DFT results

r2SCAN gives cubic MnRh4Ga3 (space group Fd-3m) a net magnetic moment of 4.63 μB/formula unit. optB88-vdW predicts that Fe3Co3Pt2Ni2 (space group Pm) (remark: another spin order may be lower) has a net magnetic moment of 15.14 μB/formula unit. PBE gives Fe3Cu3Sn2 (space group P-6m2) (remark: another spin order may be lower) a net magnetic moment of 7.12 μB/formula unit. r²SCAN+U predicts that orthorhombic Li2NiCrO4 (space group Cmmm) has a net magnetic moment of 0.00 μB/formula unit. r2SCAN gives NbMn7O12 (space group Cm) (remark: another spin order may be lower) a net magnetic moment of 29.98 μB/formula unit. PW91 gives orthorhombic MnAg3 (space group Cmmm) (remark: not the ground state) a net magnetic moment of 4.04 μB/formula unit. r²SCAN+rVV10 gives Pt2ScInTe5 (space group P-1) a net magnetic moment of 0.00 μB/formula unit. r2SCAN predicts that NaMn2AsS (space group I41md) has a net magnetic moment of 0.00 μB/formula unit. r2SCAN gives monoclinic AgPdNbO4 (space group P21/m) a net magnetic moment of 0.00 μB/formula unit. r²SCAN+rVV10 gives Hg2MoO4 (space group P2/c) a net magnetic moment of 0.00 μB/formula unit. r2SCAN predicts that LiCuTa2O6 (space group R3) has a net magnetic moment of 0.00 μB/formula unit. r2SCAN predicts that monoclinic Rb6Fe2O5 (space group Cm) has a net magnetic moment of 0.00 μB/formula unit. r²SCAN+rVV10 predicts that hexagonal WAl2As4 (space group P63/mmc) has a net magnetic moment of 0.00 μB/formula unit. r2SCAN predicts that trigonal Rb3Am(PO4)2 (space group P-3m1) has a net magnetic moment of 0.00 μB/formula unit. r2SCAN predicts that orthorhombic SrTaF7 (space group Cmcm) has a net magnetic moment of 0.00 μB/formula unit. r2SCAN gives tetragonal Ca5GaGe2 (space group I4/mcm) a net magnetic moment of 0.00 μB/formula unit.